First-principles data

We ran r2SCAN, harmonic on TiRhPt6BeSi (space group No. 107) and found that its upper-to-lower edge frequency ratio of the lowest phonon band gap (r2SCAN, 1 if no gap) is 1.43, its ZPVE (r²SCAN) is 36.0 meV/atom and its r2SCAN vibrational entropy at 298 K is 319 J/(mol K).
We ran r2SCAN, harmonic on C54 TiSi2 (space group Fddd) and found that its upper-to-lower edge frequency ratio of the lowest phonon band gap (r2SCAN, 1 if no gap) is 1, its ZPVE (r²SCAN) is 52.3 meV/atom and its r2SCAN vibrational entropy at 298 K is 61.2 J/(mol K). In experiments on it, the standard entropy is 61.1 J/(mol K) (298.15 K).
When HfVSi (space group P4/nmm) is calculated with r2SCAN, harmonic, the upper-to-lower edge frequency ratio of the lowest phonon band gap (r2SCAN, 1 if no gap) is 1.08, the ZPVE (r²SCAN) is 45.6 meV/atom and the r2SCAN vibrational entropy at 298 K is 76.2 J/(mol K).
We ran r2SCAN+rVV10, harmonic on Cd6InSb4I3 (space group No. 146) and found that its upper-to-lower edge frequency ratio of the lowest phonon band gap (r2SCAN, 1 if no gap) is 1.09, its ZPVE (r²SCAN) is 17.5 meV/atom and its r2SCAN vibrational entropy at 298 K is 708 J/(mol K).
When MoN2 (space group P-6m2) is calculated with r2SCAN, harmonic, the upper-to-lower edge frequency ratio of the lowest phonon band gap (r2SCAN, 1 if no gap) is 1.28, the ZPVE (r²SCAN) is 100.9 meV/atom and the r2SCAN vibrational entropy at 298 K is 30.9 J/(mol K).
We ran r2SCAN+rVV10, harmonic on CdTe (space group Pa-3) (element: Te) and found that its upper-to-lower edge frequency ratio of the lowest phonon band gap (r2SCAN, 1 if no gap) is 1, its ZPVE (r²SCAN) is 18.4 meV/atom, its r2SCAN vibrational entropy at 298 K is 95.2 J/(mol K), its mean vibration frequency of tellurium atoms with the r²SCAN meta-GGA is 106 cm^-1, its r²SCAN average force constant of tellurium is 100 N/m and its RMS displacement of Te along one axis at 0 K (r2SCAN) is 0.0419 Å. Experiment gives CdTe (F-43m) a standard entropy of 100 J/(mol K) (single crystal, 298 K).
We ran r2SCAN, harmonic on Au (space group No. 220) and found that its upper-to-lower edge frequency ratio of the lowest phonon band gap (r2SCAN, 1 if no gap) is 1, its ZPVE (r²SCAN) is 15.2 meV/atom and its r2SCAN vibrational entropy at 298 K is 50.5 J/(mol K). Measurements on Au (Fm-3m) find a standard entropy of 47.32 J/(mol K) (298 K).
We ran r2SCAN, harmonic on Nb11RuSi24 (space group C222) (element: Ru) and found that its upper-to-lower edge frequency ratio of the lowest phonon band gap (r2SCAN, 1 if no gap) is 1, its ZPVE (r²SCAN) is 50.3 meV/atom, its r2SCAN vibrational entropy at 298 K is 774 J/(mol K), its mean vibration frequency of ruthenium atoms with the r²SCAN meta-GGA is 142 cm^-1, its r²SCAN average force constant of ruthenium is 131 N/m and its RMS displacement of Ru along one axis at 0 K (r2SCAN) is 0.0357 Å.
We ran r2SCAN, harmonic on ScAl2N3 (space group No. 36) and found that its upper-to-lower edge frequency ratio of the lowest phonon band gap (r2SCAN, 1 if no gap) is 1.01, its ZPVE (r²SCAN) is 88.6 meV/atom and its r2SCAN vibrational entropy at 298 K is 73.8 J/(mol K).
When AgHg2GaTe4 (space group No. 121) is calculated with r2SCAN+rVV10, harmonic, the upper-to-lower edge frequency ratio of the lowest phonon band gap (r2SCAN, 1 if no gap) is 1.15, the ZPVE (r²SCAN) is 18.6 meV/atom and the r2SCAN vibrational entropy at 298 K is 395.2 J/(mol K).
We ran r2SCAN, harmonic on Rh3CuAl2 (space group P4/mmm) (element: Al) and found that its upper-to-lower edge frequency ratio of the lowest phonon band gap (r2SCAN, 1 if no gap) is 1.14, its ZPVE (r²SCAN) is 40.2 meV/atom, its r2SCAN vibrational entropy at 298 K is 164.4 J/(mol K), its mean vibration frequency of aluminum atoms with the r²SCAN meta-GGA is 304 cm^-1, its r²SCAN average force constant of aluminum is 153 N/m and its RMS displacement of Al along one axis at 0 K (r2SCAN) is 0.0475 Å.
When Ca4Bi2O9 (space group P-3c1) is calculated with r2SCAN, harmonic, the upper-to-lower edge frequency ratio of the lowest phonon band gap (r2SCAN, 1 if no gap) is 1, the ZPVE (r²SCAN) is 58.3 meV/atom and the r2SCAN vibrational entropy at 298 K is 315 J/(mol K).